Computed values

* MgNd₂BaO₅ in Immm, temperature: 300: Boltzmann equation in PET-OMat, on a structure that the potential relaxed and DFT didn't relative coherence contribution to the lattice thermal conductivity at 300 K (BTE, machine-learned potential) 19.23 %, 4ph share of the total scattering rate of heat-carrying phonons at 300 K (phonon BTE with an ML potential) 18.9 %, Λ at κ_cum/κ_L = 0.5 (MLP-based phonon BTE, 300 K) 3.0 nm, lattice thermal conductivity κ_a at 300 K (Boltzmann transport, ML potential) 3.25 W/mK, κ_ph,b (300 K, MLIP + BTE) 2.22 W/mK, lattice thermal conductivity along the c axis at 300 K (BTE, MLIP) 1.72 W/mK